Q: What does LDA+U give for cubic CdLa3O4 in Pm-3m, no. 221?
A: The conventional cell volume (8 atoms) is 127.1 Å³.

Task: estimate the r2SCAN meta-GGA result for orthorhombic PdScZn in Cmcm, no. 63.
Answer: conventional cell volume 204.5 Å³ and number of formula units Z 4

Q: What does r²SCAN+D3(BJ)-ATM give for orthorhombic BiNaO6Zr2 in Imm2, no. 44?
A: The conventional cell volume is 267.0 Å³, the number of atoms in the cell is 20 and the volume per atom is 13.35 Å³.

Task: estimate the r²SCAN+U result for Li2CaMnF6 in R3.
Answer: conventional cell volume (hexagonal axes) 341.1 Å³ and number of atoms in the cell 30

Q: What does r2SCAN meta-GGA give for trigonal As2O8Tl2Zr in P-3, no. 147?
A: The conventional cell volume (Z = 1) is 234.4 Å³.

Q: What does DFT (PBEsol) give for trigonal CGe2Pb9 in P3m1, no. 156?
A: The conventional cell volume (12 atoms) is 406.2 Å³.

Task: estimate the PBE+D3(BJ) result for monoclinic ordered NbBr2.5Cl1.5 in Cm, no. 8.
Answer: conventional cell volume (20 atoms) 546.2 Å³

Task: estimate the r²SCAN+U+rVV10 result for monoclinic FeHO4P in P2_1, no. 4.
Answer: conventional cell volume 142.7 Å³, number of formula units Z 2 and volume per atom 10.19 Å³

Q: What does SevenNet-0 (machine-learned potential) give for rhombohedral Ge3Sn in R3m, no. 160?
A: The conventional cell volume (hexagonal axes) is 323.0 Å³ and the number of formula units Z is 3.

Task: estimate the r2SCAN meta-GGA result for hexagonal CmPtP in P-6m2, no. 187.
Answer: conventional cell volume (3 atoms) 59.49 Å³

Q: What does HSE06 hybrid DFT give for rhombohedral Cs3H3KNa2P3 in R3, no. 146?
A: The conventional cell volume (hexagonal axes) is 1055 Å³ and the number of atoms in the cell is 36.

Task: estimate the revPBE result for platinum.
Answer: conventional cell volume (4 atoms) 63.29 Å³ and volume per atom 15.82 Å³

Q: What does MACE-MPA-0 (machine-learned potential) give for orthorhombic nickel monogermanide in Pnma, no. 62?
A: The conventional cell volume (8 atoms) is 109.7 Å³.

Task: estimate the PET-MAD-S 1.6 (machine-learned potential) result for BiSc2F9 in Cmmm.
Answer: conventional cell volume 450.1 Å³ and number of formula units Z 2

Task: estimate the DFT-LDA result for Sc2VN3 in P-3m1.
Answer: conventional cell volume (Z = 1) 58.79 Å³

Q: What does r2SCAN meta-GGA give for orthorhombic lanthanum vanadium trioxide in Pnma, no. 62?
A: The conventional cell volume (20 atoms) is 240.6 Å³.

Task: estimate the r2SCAN meta-GGA result for tetragonal As2CuLa2O2Zn in P-4m2, no. 115.
Answer: conventional cell volume (Z = 1) 148.7 Å³ and volume per atom 18.59 Å³

Task: estimate the DFT (PBEsol) result for Sr2CaMgCu4Sb4 in C2/m.
Answer: conventional cell volume 547.3 Å³ and number of atoms in the cell 24

Q: What does rev-vdW-DF2 give for ScGe2SbS5 in P3m1?
A: The conventional cell volume (9 atoms) is 192.2 Å³ and the volume per atom is 21.36 Å³.

Task: estimate the DFT (PBEsol) result for D03 LaMg3.
Answer: conventional cell volume 410.0 Å³ and number of formula units Z 4

Q: What does r²SCAN+rVV10 give for tetragonal zinc aluminum telluride in I-42m, no. 121?
A: The conventional cell volume is 425.5 Å³ and the number of atoms in the cell is 14.

Task: estimate the r2SCAN meta-GGA result for KLiCuF5 in Amm2.
Answer: conventional cell volume (Z = 2) 195.0 Å³

Q: What does PET-OMat-S (machine-learned potential) give for monoclinic CrMoSb4 in P2/m, no. 10?
A: The conventional cell volume (Z = 1) is 140.3 Å³.

Q: What does r2SCAN meta-GGA give for trigonal LaLi2NaP2 in P-3m1, no. 164?
A: The conventional cell volume (6 atoms) is 115.1 Å³ and the volume per atom is 19.18 Å³.

Task: estimate the HSE06 hybrid DFT result for rhombohedral CdS2Te3Zn4 in R3m, no. 160.
Answer: conventional cell volume (hexagonal axes) 792.5 Å³ and number of formula units Z 3

Task: estimate the r2SCAN meta-GGA result for cubic B3P in Pa-3, no. 205.
Answer: conventional cell volume 380.2 Å³, number of formula units Z 8 and volume per atom 11.88 Å³

Task: estimate the r²SCAN+rVV10 result for triclinic Bi8Mo7S12Se14 in P1, no. 1.
Answer: conventional cell volume 1015 Å³ and number of formula units Z 1

Task: estimate the MACE-MPA-0 (machine-learned potential) result for monoclinic AgAu3Pd4 in C2/m, no. 12.
Answer: conventional cell volume 266.0 Å³ and number of formula units Z 2

Q: What does rev-vdW-DF2 give for orthorhombic tin monotelluride in Pnma, no. 62?
A: The conventional cell volume (8 atoms) is 256.3 Å³.

Task: estimate the vdW-DF-C09 result for tetragonal O6Pb2SnZr in P4mm, no. 99.
Answer: conventional cell volume (Z = 1) 142.7 Å³ and volume per atom 14.27 Å³

Task: estimate the PET-OMat-S (machine-learned potential) result for rhombohedral RbGeI3 in R3m.
Answer: conventional cell volume (hexagonal axes, 15 atoms) 696.1 Å³

Q: What does DFT (PBE) give for monoclinic Mg2O6VY in Cc, no. 9?
A: The conventional cell volume is 508.6 Å³, the number of formula units Z is 4 and the volume per atom is 12.71 Å³.